Simulation summary

Within r²SCAN+rVV10, Ni(100)/1L PtS2 (remark: the sheet didn't stay whole) is found to have a rigid work of separation of 2.12 J/m2, an interface distance d of 1.87 Å, a WF of the contact of 5.07 eV and a vacuum level change (sheet-covered minus bare surface) of 0.279 eV.
Within r²SCAN with spin–orbit coupling, monoclinic BaFrSbS4 in P21/m, monoclinic is found to have a magnitude of the valence-band spin splitting of 0.00 meV, a valence-band spin-splitting coefficient α of 0.00 eV Å, a conduction-electron spin splitting of 0.00 meV and a conduction band spin splitting parameter α_c of 0.00 eV Å.
Within r²SCAN shifted to the HSE06 gap, rhombohedral PuLa3Cs3O8 in R-3m, rhombohedral is found to have a refractive index perpendicular to the c axis at 589 nm of 1.89 and a RI at 589 nm (along c) of 1.78.
triclinic RuGe4P4 in P1, triclinic was studied in r2SCAN, where its r²SCAN bandgap excluding SOC equals 1.27 eV.
a film of ZrN(100) (Fm-3m) on SrMg2Sb2(10-11) (P-3m1) was studied in r²SCAN+rVV10 (remark: this method failed a lab check: work of separation), where its interfacial work of separation equals 0.79 J/m2.
Within r2SCAN, hexagonal Pd2Mg3Sc3 in P-62m, hexagonal is found to have an unscreened Drude ħω_p of 3.39 eV, a lowest plasmon energy ħω_pl of 11.75 eV, a −ε_1/ε_2 at 633 nm of 0.70, an absorptance averaged over the solar spectrum in the opaque limit of 34 %, a visible light transmission (VLT) through a 10 nm film of 34 % and a hyperbolic window width of 0.00 eV.
Within r2SCAN, orthorhombic ZrNa2GeS5 in Cmc21, orthorhombic is found to have a d_NN(Ge–S) of 2.12 Å, a d_NN(Zr–S) of 2.34 Å and a d_NN(Na–S) of 2.81 Å.
Within r²SCAN+U, hexagonal K2Mn3V2O11C in P63/m, hexagonal is found to have a mean atoms-in-molecules (AIM) charge on K of 0.87 e, a mean atoms-in-molecules (AIM) charge on Mn of 1.60 e, a mean atoms-in-molecules (AIM) charge on V of 2.26 e, a mean atoms-in-molecules (AIM) charge on C of 2.36 e and a mean atoms-in-molecules (AIM) charge on O of -1.22 e.